Computed values

hR24-WB3 [R-3m], (0001) surface by r2SCAN -> H2O adsorption energy (r2SCAN) -1.10 eV